First-principles data

According to DFT-PBEsol, UPt (Cmcm) (remark: doubtful: a label or description may not fit the structure that was computed) has a largest U–ligand distance in the first coordination shell of 2.976 Å.